spinel CdCr2O4 (Fd-3m) by r2SCAN meta-GGA → magnetic moment 0.00 μB per formula unit
CsRbCoBr4 (cesium rubidium cobalt bromide) (P21/m) by r²SCAN+U+rVV10 → magnetic moment 0.00 μB/formula unit
Pt-Mn-Al compound Pt2MnAl (I4/mmm) by r2SCAN meta-GGA → net magnetic moment 4.4 μB per formula unit
Mn-Fe-Al compound MnFe3Al4 (P4/mmm) by r2SCAN meta-GGA → magnetic moment per formula unit 0.52 μB
ZrFe3Si2 (zirconium iron silicide) (Pmmn) by r2SCAN meta-GGA → magnetic moment 5.43 μB/formula unit
Hf-Cu-Be compound HfCu4Be (R3m) by r2SCAN meta-GGA → net moment 0.00 μB/formula unit
Zr4C3Se (R-3m) by r2SCAN meta-GGA → magnetic moment 0.00 μB per formula unit
PrRh3Ge7 (P-421m) by r2SCAN meta-GGA (remark: 4f moments left out) → net magnetic moment 0.00 μB per formula unit
FeCoPt2 (I-4m2) by r²SCAN+rVV10 → net magnetic moment 5.8 μB per formula unit
TiSi2 (Fm-3m) by DFT-LDA → total spin moment 0.00 μB/formula unit
MnTiVO4 (manganese titanium vanadium oxide) (Cm) by HSE06 hybrid DFT (remark: another spin order may be lower) → magnetic moment per formula unit 2.86 μB
Ta-Mo-Cr compound Ta6Mo5Cr (Immm) by r2SCAN meta-GGA → magnetic moment per formula unit 0.00 μB